DFT results

According to PBE, Co$_9$LaSi$_4$ (I4/mcm, no. 140) has a total spin moment of 5.00 μB/formula unit. At the PBEsol+SOC level, Ni$_2$Au$_3$Sr (P6/mmm, no. 191) shows a total spin moment of 0.23 μB/formula unit. At the r²SCAN+rVV10 level, PaAgO$_3$ (R$\bar{3}$c, no. 167) shows a total spin moment of 0.00 μB/formula unit. According to r2SCAN, RhMnLa$_2$O$_6$ (C2/m, no. 12) has a total spin moment of 0.00 μB/formula unit. At the WC level, ReCl$_6$ (R$\bar{3}$, no. 148) shows a total spin moment of 0.97 μB/formula unit. At the r2SCAN level, CrWZr$_2$B$_2$N$_2$ (Amm2, no. 38) shows a total spin moment of 0.00 μB/formula unit. According to r2SCAN, Hf$_5$N$_2$ (C2/c, no. 15) has a total spin moment of 0.00 μB/formula unit. At the LDA level, Ba5Ta4O15 (P-3m1) shows a total spin moment of 0.00 μB/formula unit. According to HSE06, Sr2CuO2Cl2 (I4/mmm) (remark: in its own antiferromagnetic order) has a total spin moment of 0.00 μB/formula unit. According to r²SCAN+U+rVV10, PdCoRb$_2$Cl$_6$ (P$\bar{3}$m1, no. 164) has a total spin moment of 0.00 μB/formula unit. According to PBE, MnLiK$_2$P$_2$ (P$\bar{4}$m2, no. 115) has a total spin moment of 4.00 μB/formula unit. According to r2SCAN, SiB$_4$As$_3$ (P$\bar{4}$3m, no. 215) has a total spin moment of 0.00 μB/formula unit. At the r²SCAN+rVV10 level, NbKCsCl$_6$ (P$\bar{3}$1c, no. 163) shows a total spin moment of 1.00 μB/formula unit. According to r2SCAN, samarium palladium selenide (SmPd₃Se₄) (Pm3̄n) (remark: 4f moments left out) has a total spin moment of 0.00 μB/formula unit. According to PBE, CoMnAs$_6$P$_2$ (P$\bar{3}$1c, no. 163) (remark: another spin order may be lower) has a total spin moment of 1.1 μB/formula unit. At the PBEsol+SOC level, NiPtCo$_4$ (P6/mmm, no. 191) shows a total spin moment of 7.91 μB/formula unit.